DFT results

Calculations on Mg2 Zn3 [Cmce] with r²SCAN yield a plasma energy ħω_p of 5.23 eV, an rms Fermi velocity ⟨v_F²⟩^(1/2) of 8.93 ×10⁵ m/s, a λ × ρ0 of 18.2 ×10⁻¹⁶ Ω m², a ħω_p,min of 4.19 eV, a highest plasma frequency ωp in any direction of 6.11 eV and a figure of merit ρλ along the optimal transport axis of 14.3 ×10⁻¹⁶ Ω m².